Computed values

[DFT-r2SCAN] RuRhSb2 (P21): magnetic moment = 0.00 μB per atom
[DFT-r2SCAN] Cs3Cu6O8 (P2/m): magnetic moment = 0.00 μB per atom
[r2SCAN+rVV10] Pd3Te4 (R-3m): magnetic moment = 0.00 μB per atom
[DFT-r2SCAN] orthorhombic Ti2VFeAs2 (Immm, no. 71): magnetic moment = 0.00 μB per atom
[DFT-r2SCAN] Mg2Ni3Ge (R-3m): magnetic moment = 0.00 μB per atom
[r2SCAN+U] triclinic Rb3Co3F14 (P-1, no. 2) (remark: the magnetic order is undecided): magnetic moment = 0.30 μB per atom
[HSE06+D3] triclinic NaZrCl4 (P-1, no. 2): magnetic moment = 0.00 μB per atom
[r2SCAN+rVV10] hexagonal SnSeS (P63mc, no. 186): magnetic moment = 0.00 μB per atom
[DFT-r2SCAN] NiRu3Rh2 (P-62m): magnetic moment = 0.12 μB per atom
[DFT-PBE] tetragonal RbLiH2 (P4/nmm, no. 129): magnetic moment = 0.00 μB per atom
[DFT-r2SCAN] tetragonal CsScTe2 (I-42d, no. 122): magnetic moment = 0.00 μB per atom
[DFT-r2SCAN] cubic V3Be (Pm-3n, no. 223): magnetic moment = 0.00 μB per atom
[r2SCAN+rVV10] TeSeO4 (P21): magnetic moment = 0.00 μB per atom
[DFT-r2SCAN] orthorhombic ZnGa2O4 (zinc gallate) (Pbam, no. 55): magnetic moment = 0.00 μB per atom
[DFT-r2SCAN] tetragonal KPtSi (P4/nmm, no. 129): magnetic moment = 0.00 μB per atom
[DFT-r2SCAN] LaAlSi2 (P-3m1): magnetic moment = 0.00 μB per atom
[r2SCAN+rVV10] tetragonal CsCo2Se2 (I4/mmm, no. 139) (remark: the magnetic order is undecided): magnetic moment = 0.00 μB per atom
[r2SCAN+rVV10] TlSbS2 (P-1): magnetic moment = 0.00 μB per atom
[r2SCANh] monoclinic Li3ZnAlS4 (P21, no. 4): magnetic moment = 0.00 μB per atom
[DFT-r2SCAN] orthorhombic TlHfF5 (Amm2, no. 38): magnetic moment = 0.00 μB per atom
[DFT-r2SCAN] Zr2SbN (P63/mmc): magnetic moment = 0.00 μB per atom
[DFT-HSE06] monoclinic Lu2Sc2N2S3 (C2/m, no. 12): magnetic moment = 0.00 μB per atom
[r2SCAN+rVV10] rhombohedral LiSr2MnH6 (R-3m, no. 166): magnetic moment = 0.00 μB per atom
[DFT-r2SCAN] Cs2CaZn2Te4 (Ibam): magnetic moment = 0.00 μB per atom